Computed values

arsenic(III) oxychloride (space group No. 14) by r2SCAN+rVV10 => zz component of the As electric-field-gradient tensor in its principal axis system -25.2 ×10²¹ V/m², asymmetry parameter of the electric field gradient at As 0.02, magnitude of C_Q(As) 190 MHz, highest nuclear quadrupole resonance frequency of arsenic 94.8 MHz, zz component of the O electric-field-gradient tensor in its principal axis system 12.1 ×10²¹ V/m², asymmetry parameter of the electric field gradient at O 0.54
Y5Sn2Bi2 (space group No. 64) by r2SCAN+rVV10 => average volume per atom 29.0 Å³ per atom
I41/amd GdVO4(100) on I-42d ZnSnSb2(101) by r2SCAN+rVV10 => ideal work of separation 0.43 J/m2, shortest interatomic distance across the interface 2.04 angstrom, interface dipole potential step ΔV 0.01 eV
MgCuP (space group F-43m) by PET-OMat-S (machine-learned potential) => polycrystalline longitudinal sound velocity 5.776 km s⁻¹, polycrystalline transverse sound velocity 3.207 km s⁻¹, θ_D from the mean sound velocity 418.0 K
tetragonal BaTiO3 (space group P4mm), N on O's site, site 2c at 0.5 0 0.52 by r2SCAN with HSE06 band edges (remark: By its imaginary polar vibration the perfect crystal would distort at 0 K, and these numbers are for the undistorted form) => zero-phonon transition energy for electron capture by the q = 0 defect 1.84 eV, relaxation energy E_rel (electron capture, initial charge 0) 1.03 eV, mean energy of the phonons coupled to electron capture by a center of charge 0 59 meV, Huang–Rhys factor (lower bound) for electron capture in the 0 charge state 17.6, classical ΔE_b for nonradiative electron capture at charge 0 0.16 eV, PL peak position for radiative electron capture by the 0 charge state 0.81 eV
film of CuSe2(001) [Pnnm] on ZrO2(111) [Fm-3m], coincidence cell 3 by r2SCAN+rVV10 => shortest interatomic distance across the interface 1.97 angstrom, interface dipole potential step ΔV 0.0785 eV
SiN2 (space group Pa-3), (001) surface, 11.1 Å film by WC => surface ionization potential (IP) 5.86 eV
ScInF4 (space group C2/c) by r²SCAN => electron density-of-states effective mass 4.0 m_0, electron effective density of states (Nc) at room temperature 2e+20 cm^-3, energy separation to the next conduction band 0.15 eV, m_h* 1.1 m_0, m_h* (DOS) 1.4 m_0, N_v at room temperature 4.2e+19 cm^-3
Zn2SeTe (space group No. 123) by PBEsol (remark: without LO-TO splitting) => highest phonon wavenumber at q = 0 (without LO–TO splitting) 158 1/cm
Zr2TiCo3Cu6 (space group Fmmm), +0.8% biaxial strain in the (001) plane by HISS => electronic DOS in a window of about ±0.4 eV centered on the Fermi energy 0.248 states/eV per atom
lithium hexahydroxostannate (space group No. 14) by r²SCAN => elastic stiffness constant C44 28.7 GPa, elastic stiffness constant C55 34.1 GPa, elastic stiffness constant C66 19.3 GPa, elastic stiffness constant C15 -1.3 GPa, elastic stiffness constant C25 -0.6 GPa, elastic stiffness constant C35 -3.1 GPa
PbCdSnTe3 (space group No. 44) by r²SCAN => calculated VBM–CBM gap 0.00 eV
Ni7GeP2 (space group No. 139) by r²SCAN => hyperbolic spectral bandwidth Δ(ħω) 0.00 eV, mean imaginary dielectric constant ε₂ due to interband transitions at wavelengths of 800 to 2500 nm 41
BaSc2S4 (space group No. 62) by r²SCAN => mean Bader effective charge Q_B of Ba 1.47 e, mean Bader effective charge Q_B of Sc 1.89 e, mean Bader effective charge Q_B of S -1.31 e
NiRh2Ga3 (space group No. 123) by r²SCAN => elastic stiffness constant C11 244 GPa, elastic stiffness constant C12 165 GPa, elastic stiffness constant C13 181 GPa, elastic stiffness constant C33 244 GPa, elastic stiffness constant C44 85.9 GPa, elastic stiffness constant C66 87.3 GPa
NiMnPdS4 (space group No. 74) by r²SCAN => shear elastic modulus 32.1 GPa, Young's modulus 86.9 GPa, transverse contraction ratio 0.35, density ρ 4.96 g cm⁻³, bulk modulus under hydrostatic loading 98.0 GPa, universal anisotropy index A^U 0.07
Cr3FeCo4 (space group No. 139), +1.5% biaxial strain in the (001) plane by r²SCAN (remark: doubtful) => calculated VBM–CBM gap 0.00 eV
Sc3Co2NiSn3 (space group P-62m) by r²SCAN => bulk modulus B 110 GPa
YVRh2Sb2 (space group No. 31) by r²SCAN => per-atom electron population of the occupied Sb(5s) states 1.5, mean energy of the filled antimony 5s states measured from the valence band edge -9.88 eV, per-atom electron population of the occupied Sb(5p) states 3.6, mean energy of the filled antimony 5p states measured from the valence band edge -3.21 eV
Rh4Cu2B3 (space group Amm2) by r²SCAN => Drude plasma energy ħΩ_p 4.95 eV, v_F,rms 6.13 ×10⁵ m/s, figure of merit ρ_0λ 12.7 ×10⁻¹⁶ Ω m², ħω_p,min 3.31 eV, ω_p,max 5.72 eV, resistivity × MFP along the best axis 9.36 ×10⁻¹⁶ Ω m²
Ta2FeRu5B2 (space group No. 127) by r²SCAN => average atomic basin volume of tantalum from Bader analysis 12.8 Å^3, average atomic basin volume of iron from Bader analysis 10.3 Å^3, average atomic basin volume of ruthenium from Bader analysis 15.3 Å^3, average atomic basin volume of boron from Bader analysis 7.1 Å^3
Zr3Co4Ge4 (space group Immm), -0.8% biaxial strain in the (001) plane by PET-OMat-S (machine-learned potential) => average volume per atom 14.9 Å³ per atom
NbPt5Pd2 (space group No. 139), neutral Nb-on-Pd antisite (Nb_Pd), 32-atom cell, from the pure elements by PBEsol => E_form -2.07 eV
K2Zn2MnTe4 (space group No. 12) by r2SCAN+rVV10 => per-atom electron population of the occupied Te(5s) states 1.9, mean energy of the filled tellurium 5s states measured from the valence band edge -11.40 eV, per-atom electron population of the occupied Te(5p) states 5.1, mean energy of the filled tellurium 5p states measured from the valence band edge -2.76 eV